DFT-HSE06 predicts that Sr2AlTaO6 (R-3) has a unit cell volume (hexagonal axes) of 353.1 Å³ and a number of formula units Z of 3.
PET-OMat-S (machine-learned potential) predicts that HfVS$_4$ (hafnium vanadium sulfide) (No. 115) has a cell volume of 113.4 Å³ and a number of atoms in the cell of 6.
PET-OMat-S (machine-learned potential) predicts that Pb$_3$ZrTi$_2$O$_9$ (lead zirconium titanium oxide) (No. 25) has a cell volume (15 atoms) of 214.7 Å³ and a volume per atom of 14.31 Å³.
DFT-r2SCAN gives In$_2$PBi (No. 156) a unit cell volume of 380.6 Å³ and a number of atoms in the cell of 12.